Computed values

When ZnSiN2 [I-42d] is calculated with DFT (r2SCAN), the unit-cell volume is 163.7 Å³ and the number of atoms in the cell is 16.
When tetragonal Pd₅Cu₃ [#123] is calculated with DFT-PBEsol, the unit-cell volume is 107.2 Å³ and the number of atoms in the cell is 8.
When hexagonal close-packed Y is calculated with AM05, the unit-cell volume (2 atoms) is 63.02 Å³ and the volume per atom is 31.51 Å³.
When tetragonal ZnHgSn₂As₄ [#82] is calculated with HISS, the unit-cell volume is 420.2 Å³ and the number of atoms in the cell is 16.
We ran DFT (r2SCAN) on orthorhombic BaAu₂GeSe₄ [#23] and found that its unit-cell volume is 455.2 Å³, its number of atoms in the cell is 16 and its volume per atom is 28.45 Å³.
We ran r²SCAN+rVV10 on ScRe2 [P63/mmc] and found that its unit-cell volume (12 atoms) is 204.2 Å³.
When cubic Hg₃Zn [#225] is calculated with PET-OMat-S (machine-learned potential), the unit-cell volume is 421.6 Å³, the number of formula units Z is 4 and the volume per atom is 26.35 Å³.
We ran HISS+SOC on cubic La₂GaGe [#225] and found that its unit-cell volume is 427.6 Å³ and its number of atoms in the cell is 16.